CaLa2Se3 [Immm] | r²SCAN+rVV10 | reflectance dip wavelength: 440 nm | minimum reflectance of the dip: 9 %
rhombohedral AgInSe2 [R-3m], In-site Au (Au_{In}), 1 out of 7 | DFT (r2SCAN) | length of lattice vector c: 20.06 angstrom | mean distance between the dopant and its 6 nearest neighbours: 2.768 angstrom | ΔV/V (per-atom volumes): 1.889 %
hexagonal RbLuO2 [P63/mmc], neutral O vacancy (V_{O}), supercell size: 32 atoms, reference: pure elements | MACE-MPA-0 (machine-learned potential) | formation energy E_f: 6.51 eV
cubic Ni2TiO4 [Fd-3m] | hybrid DFT (HSE06) | theoretical minimum direct band gap: 4.76 eV
Ti3MnFe4Co4AlSi3 [Fm-3m], double counting: fixed, kelvin: 600 | r²SCAN+DMFT at 600 K with a fixed double counting | magnetic-ion share of the DMFT DOS at the gap edge where that share is smaller (0 if gapless or if a wide band sets the gap): 0.00 %
monoclinic Y6Te3SeS2 [C2/m] | r²SCAN+rVV10 | spectral width of the hyperbolic regime: 0.55 eV | mean interband ε″ (800–2500 nm): 22
(11-20)-oriented rhombohedral Lu3AlO6 surface [R-3], top layer half a layer of O, then O and 2 Lu, from the bulk band edges | hybrid DFT (HSE06) | surface IP: 6.49 eV
monoclinic CsCl2 [C2/m], fixed CsBr2 cell | PBE0 | lowest zone-center optical phonon frequency (negative if imaginary): 25.04 1/cm
monoclinic K3Ti2Br9 [P21] | r²SCAN+U+rVV10 | average K Bader charge: 0.87 e | average Ti Bader charge: 1.78 e | average Br Bader charge: -0.69 e
CsPbCuS2 [P2/c] | DFT (r2SCAN) | E_g (r2SCAN, no SOC): 1.16 eV
monoclinic Na2Ti6O13 [C2/m] | optB86b-vdW | theoretical minimum direct band gap: 3.05 eV; vs experiment: band gap = 3.5 eV (powder)
monoclinic Fe5Ga [C2/m] | DFT (LDA) | net spin moment: 1.87 μB/atom
monoclinic Ba3B6O11(OH)2 [Pc] | DFT (r2SCAN) (remark: signs depend on the cell's orientation) | piezoelectric strain tensor component d31: 0.5 pC/N | piezoelectric strain tensor component d32: 1.0 pC/N | piezoelectric strain tensor component d33: -0.1 pC/N | piezoelectric strain tensor component d35: -0.5 pC/N
Sc2GeTe4 [C2/m], (20-1) surface, ending in Te over Sc, from the bulk band edges | r²SCAN+rVV10 | CBM depth below vacuum: 4.47 eV
Ga2SiSe [I-42d] | DFT (r2SCAN) | Fröhlich polaron constant α of conduction electrons: 0.228 | electron polaron binding energy E_p: 6.2 meV | hole Fröhlich coupling constant: 0.326 | stabilisation energy of the hole polaron: 8.9 meV | polaron mass for holes: 0.41 m₀
trigonal K3NaMoWO8 [P3m1] | DFT-PBEsol | highest zone-center phonon frequency of the computed cell: 942.0 1/cm
orthorhombic MgB2C2 [Pnnm] | PET-MAD-S 1.6 (machine-learned potential) | mean κ_lat (T = 300 K): 44.28 W/(m·K) | average lattice thermal conductivity of the isotopically pure crystal at 300 K: 50.80 W/(m·K)
cubic MoRu2Cu [Fm-3m] | DFT (r2SCAN) | net spin moment: 0.00 μB/atom
monoclinic Na2HOBr [P21/m] | DFT (r2SCAN) | average volume per atom: 16.6 Å3/atom
film of a-BeO0.61N0.26 on 4H-SiC | DFT (r2SCAN) (remark: a learned potential made the glass) | gate insulator density ρ_ins: 2.335 g/cc | high-frequency dielectric constant of the insulator: 3.076
RbSrRhF6 [Imma] | DFT (r2SCAN) | average electron effective mass: 2.20 m₀
orthorhombic Nb2SiO5 [Fdd2] | DFT (r2SCAN) | average volume per atom: 12.9 Å3/atom
tetragonal Sr4Mg [I4/mmm] | DFT (r2SCAN) | fractional change in magnetic moment per fractional change in volume: -0.19 | hydrostatic bulk modulus: 14.4 GPa
orthorhombic Ti6CO2 [Pnnm] | DFT (r2SCAN) | nearest-neighbour bond length d(Ti–O): 2.09 angstrom | nearest-neighbour bond length d(Ti–C): 2.10 angstrom
amorphous TaHfNbOx (Ta:Hf:Nb = 70:22:8) | r²SCAN+rVV10 (remark: a learned potential made the glass; this method failed its lab check; its conductivities tend to be low) | thermal conductivity at 300 K from Allen-Feldman theory: 0.678 W/(m·K) | thermal diffusivity κ/(ρc) at 300 K: 0.305 mm²/s
cubic Y12Ni6Te [Im-3] | DFT (r2SCAN) | ħω_p: 1.41 eV | RMS Fermi velocity: 1.38 ×10⁵ m/s | bulk resistivity × electron mean free path: 37.7 ×10⁻¹⁶ Ω m²
orthorhombic CaRuCu [Imma] | DFT (r2SCAN) | 4d orbital population per Ru atom (occupied states): 7.7 | normalized first moment of the occupied Ru 4d projected density of states about E_F: -2.15 eV | 3d orbital population per Cu atom (occupied states): 9.8 | normalized first moment of the occupied Cu 3d projected density of states about E_F: -2.98 eV
tetragonal V5Sb4 [I4/m], Vac_{V} migration, path: the easiest | r²SCAN on a learned potential's paths | diffusion barrier: 2.08 eV
orthorhombic CsAlCl4 [Pnma], conduction-band electrons | r²SCAN + spin-orbit coupling | thermopower S with 1e+18 carriers/cm³ at 900 K: -530 μV/K | thermopower S with 1e+19 carriers/cm³ at 900 K: -334 μV/K | thermopower S with 1e+20 carriers/cm³ at 900 K: -153 μV/K
post-perovskite CaPtO3, T = 300 K | DFT (r2SCAN) | frequency ω at which the normalized cumulative κ_L of 100 nm grains reaches 50%: 133 1/cm | frequency ω at which the normalized cumulative κ_L of 100 nm grains reaches 90%: 321 1/cm
orthorhombic TlCdAlF6 [Imma] | DFT (r2SCAN) | 6s orbital population per Tl atom (occupied states): 1.9 | centroid of the occupied Tl 6s PDOS (E_VBM = 0): -1.26 eV | 6p orbital population per Tl atom (occupied states): 0.3 | centroid of the occupied Tl 6p PDOS (E_VBM = 0): -2.42 eV | 4d orbital population per Cd atom (occupied states): 10 | centroid of the occupied Cd 4d PDOS (E_VBM = 0): -5.15 eV
rhombohedral CaIr(BO3)2 [R-3] | DFT (r2SCAN) | V_zz(Ca): -2.89 ×10²¹ V/m² | η_Q(Ca): 0.02 | abs(C_Q) for Ca: 2.85 MHz | highest nuclear quadrupole resonance frequency of calcium: 0.610 MHz | η_Q(B): 0.01